Calculations on Hg5At2 in C2/m with r2SCAN+rVV10 yield a m_e* of 0.14 mₑ.

Calculations on MoNa2F5 in C2/c with r2SCAN+U yield a m_e* of 1.90 mₑ.

Calculations on C5H3CuIN3S in P21/c with r2SCAN+rVV10 yield a m_e* of 7.00 mₑ.

Calculations on C2H12CuN8O8 in C2/c with r2SCAN+rVV10 yield a m_e* of 8.10 mₑ.

Calculations on SrCu2F8 in C2/m with r2SCAN+rVV10 yield a m_e* of 2.90 mₑ.

Calculations on Co4Nb4SiGe3 in P-43m with HSEsol yield a m_e* of 1.23 mₑ.

Calculations on CsAgMgBr4 in P21/m with r2SCAN+rVV10 yield a m_e* of 0.36 mₑ.

Calculations on RbAu3S2 in P-3m1 with PBEsol+D3(BJ) (remark: doubtful) yield a m_e* of 0.34 mₑ.

With r2SCAN+rVV10, we obtain for Sr2SnSbAs in P21/m a m_e* of 0.21 mₑ.

With HSE06 with spin–orbit coupling, we obtain for famatinite Cu3SbS4 a m_e* of 0.31 mₑ.

Calculations on Sc2Sn3Se6 in P-31m with SOGGA (remark: doubtful: the gap is so narrow that the bands may be inverted) yield a m_e* of 0.43 mₑ.

With r²SCAN, we obtain for calcium zirconium trioxide in P4/mbm a m_e* of 0.58 mₑ.

Calculations on carbon bisulfide in P42/mnm (+2.25% biaxial strain in the (001) plane, other dimensions held) with rVV10 (remark: doubtful) yield a m_e* of 1.09 mₑ.

Calculations on BaGeSe3 in Cmce with r2SCAN+rVV10 yield a m_e* of 0.17 mₑ.

With r2SCAN+rVV10, we obtain for Mg2CuCl6 in C2/m a m_e* of 3.60 mₑ.

Calculations on CuNdOSe in P4/nmm with r²SCAN yield a m_e* of 0.31 mₑ.